DFT results

Formula & Symmetry & System & Theory & Result \\
\hline
Ti3VRu4Os4Ge4 & #215 & double counting: fixed, bands: r2scan, kelvin: 600 & r2SCAN+DMFT at 600 K with a fixed double counting & magnetic ions' share of the states at the poorer edge of the gap by DMFT, taken as 0 if there is no gap or a wide band sets it 0.00 % \\
NbVCr & Imma & - & PBEsol+DMFT at 600 K with a fixed double counting & magnetic ions' share of the states at the poorer edge of the gap by DMFT, taken as 0 if there is no gap or a wide band sets it 0.00 %; mean lasting moment of the Cr atoms by DMFT 0.11 μB \\
ordered V3Sb0.5P0.5 & #210 & double counting: fixed, bands: r2scan, kelvin: 600 & r2SCAN+DMFT at 600 K with a fixed double counting & magnetic ions' share of the states at the poorer edge of the gap by DMFT, taken as 0 if there is no gap or a wide band sets it 0.00 % \\
Y2Pd12Ge7 & #147 & - & PBEsol+DMFT at 600 K with a fixed double counting & magnetic ions' share of the states at the poorer edge of the gap by DMFT, taken as 0 if there is no gap or a wide band sets it 0.00 % \\
ordered FeGe0.75Si0.25 & #146 & double counting: fixed, bands: pbesol, kelvin: 600 & PBEsol+DMFT at 600 K with a fixed double counting & magnetic ions' share of the states at the poorer edge of the gap by DMFT, taken as 0 if there is no gap or a wide band sets it 0.00 % \\
Mn3Co4Si & #139 & - & r2SCAN+DMFT at 600 K with a fixed double counting & magnetic ions' share of the states at the poorer edge of the gap by DMFT, taken as 0 if there is no gap or a wide band sets it 0.00 %; mean lasting moment of the Mn atoms by DMFT 3.21 μB \\
FeAl6Si2 & #189 & - & r2SCAN+DMFT at 600 K with a fixed double counting & magnetic ions' share of the states at the poorer edge of the gap by DMFT, taken as 0 if there is no gap or a wide band sets it 0.00 %; mean lasting moment of the Fe atoms by DMFT 0.26 μB \\
MnRhBi3 & #65 & double counting: fixed, kelvin: 600 & PBEsol+DMFT at 600 K with a fixed double counting & magnetic ions' share of the states at the poorer edge of the gap by DMFT, taken as 0 if there is no gap or a wide band sets it 0.00 % \\
D022 VPd3 & #139 & double counting: fixed, kelvin: 600 & PBEsol+DMFT at 600 K with a fixed double counting & magnetic ions' share of the states at the poorer edge of the gap by DMFT, taken as 0 if there is no gap or a wide band sets it 0.00 % \\
FeNi2B & #62 & - & PBEsol+DMFT at 600 K with a fixed double counting & magnetic ions' share of the states at the poorer edge of the gap by DMFT, taken as 0 if there is no gap or a wide band sets it 0.00 %; mean lasting moment of the Fe atoms by DMFT 1.95 μB \\
Mo3Fe & #223 & j: 0.53, double counting: fixed, bands: r2scan, kelvin: 600 & r2SCAN+DMFT at 600 K with J = 0.53 eV and a fixed double counting & magnetic ions' share of the states at the poorer edge of the gap by DMFT, taken as 0 if there is no gap or a wide band sets it 0.00 % \\
CaCoGe2O6 & C2/c & double counting: following, bands: pbesol, kelvin: 600 & PBEsol+DMFT at 600 K with no U on the anions & magnetic ions' share of the states at the poorer edge of the gap by DMFT, taken as 0 if there is no gap or a wide band sets it 1 % \\